First-principles data

monoclinic NaCrCl4 (No. 15) / r²SCAN+U+rVV10 shifted to the HSE06 gap / long-wavelength index of refraction: 1.82 / optical dielectric constant: 3.30 / real part of the complex refractive index at 589 nm: 1.87 / optical birefringence (λ → ∞): 0.059 / birefringence Δn at 589 nm: 0.070 / ν_d: 22
tetragonal KTlF2 (No. 129) / rev-vdW-DF2 / E_form: -2.30 eV per atom